Computed values

* Ru1 Zn1 Zr2 (P4/mmm, #123): PBEsol+DMFT electronic heat capacity coefficient γ 4.444 mJ/(mol K²)
* Co1 Sb1 Se4 (C2/m, #12): PBEsol+DMFT electronic heat capacity coefficient γ 3.522 mJ/(mol K²)
* LaCoP (I41md): PBEsol+DMFT electronic heat capacity coefficient γ 11.928 mJ/(mol K²)
* Fe1 In1 La3 (Pm-3m, #221): PBEsol+DMFT electronic heat capacity coefficient γ 16.620 mJ/(mol K²)
* Co1 Pt1 Si1 (F-43m, #216), (110) facet, 9.6 Å slab: PBEsol+DMFT electronic heat capacity coefficient γ 18.717 mJ/(mol K²)
* Co2 Sn3 (R-3c, #167): PBEsol+DMFT electronic heat capacity coefficient γ 16.185 mJ/(mol K²)
* Ge1 Ni3 Se4 (Amm2, #38): PBEsol+DMFT electronic heat capacity coefficient γ 28.616 mJ/(mol K²)
* VIrCoNi (Pmmm): PBEsol+DMFT electronic heat capacity coefficient γ 18.520 mJ/(mol K²)
* V3W5 (Im-3m), -1.5% biaxial strain in the (110) plane: PBEsol+DMFT electronic heat capacity coefficient γ 10.064 mJ/(mol K²)
* B2 cobalt aluminide (CoAl) (Pm-3m, #221), [001], [110] shear strain component = +4.5%: PBEsol+DMFT electronic heat capacity coefficient γ 2.146 mJ/(mol K²)
* Co2 Ni1 Y3 (P4/mmm, #123): PBEsol+DMFT electronic heat capacity coefficient γ 29.082 mJ/(mol K²)
* CsCl-type CoSi (Pm-3m), +1% uniaxial strain along [111]: PBEsol+DMFT electronic heat capacity coefficient γ 6.486 mJ/(mol K²) [experiment: unstrained CoSi (P213): Sommerfeld coefficient 1.3 mJ/(mol K²)]
* Au1 Ca2 Cu1 O4 (P4/mmm, #123): PBEsol+DMFT electronic heat capacity coefficient γ 3.640 mJ/(mol K²)
* Cu1 Hf2 Pd1 (P4/mmm, #123), (110) facet, 6.9 Å slab: PBEsol+DMFT electronic heat capacity coefficient γ 13.644 mJ/(mol K²)
* Al3 Pt1 Ru2 (Cmmm, #65): PBEsol+DMFT electronic heat capacity coefficient γ 3.198 mJ/(mol K²)
* chromium diphosphide (CrP2) (C2/m, #12), (100) facet, 3.5 Å slab: PBEsol+DMFT electronic heat capacity coefficient γ 10.572 mJ/(mol K²)
* Ag1 Cu1 Pd1 S4 (Imma, #74): PBEsol+DMFT electronic heat capacity coefficient γ 8.197 mJ/(mol K²)
* Cr1 N4 W1 Zn2 (P3m1, #156), superlattice with 2/2 periodicity: PBEsol+DMFT electronic heat capacity coefficient γ 2.328 mJ/(mol K²)
* Ag1 Al1 Pt1 Rh1 (F-43m, #216): PBEsol+DMFT electronic heat capacity coefficient γ 5.492 mJ/(mol K²)
* Ga1 Ni2 Y1 (R-3m, #166): PBEsol+DMFT electronic heat capacity coefficient γ 6.892 mJ/(mol K²)
* Ta3RuN4 (P-6m2): PBEsol+DMFT electronic heat capacity coefficient γ 14.424 mJ/(mol K²)
* Ga1 Ru3 (Fm-3m, #225): PBEsol+DMFT electronic heat capacity coefficient γ 27.992 mJ/(mol K²)
* Al3 Mn1 Sc3 Si2 (P-62m, #189): PBEsol+DMFT (remark: not the ground state) electronic heat capacity coefficient γ 38.709 mJ/(mol K²)
* Nb1 Si1 Zr1 (P-62m, #189): PBEsol+DMFT electronic heat capacity coefficient γ 9.714 mJ/(mol K²)
* Fe1 Ir3 Ta4 (I4/mmm, #139): PBEsol+DMFT electronic heat capacity coefficient γ 18.752 mJ/(mol K²)
* WRu (Pmma): PBEsol+DMFT electronic heat capacity coefficient γ 4.598 mJ/(mol K²)
* Fe2 V3 (P4/mmm, #123): PBEsol+DMFT electronic heat capacity coefficient γ 29.390 mJ/(mol K²)
* WRhCoCu (F-43m), on the lattice of NbRhCoCu: PBEsol+DMFT electronic heat capacity coefficient γ 15.804 mJ/(mol K²)
* LaRu (P63/mmc): PBEsol+DMFT electronic heat capacity coefficient γ 2.222 mJ/(mol K²)
* Ge6 Nb2 Ti1 (C222, #21): PBEsol+DMFT electronic heat capacity coefficient γ 5.814 mJ/(mol K²)
* WC-type molybdenum mononitride (MoN): PBEsol+DMFT electronic heat capacity coefficient γ 3.034 mJ/(mol K²)
* Si2 Ta1 Ti1 (P2/m, #10): PBEsol+DMFT electronic heat capacity coefficient γ 7.932 mJ/(mol K²)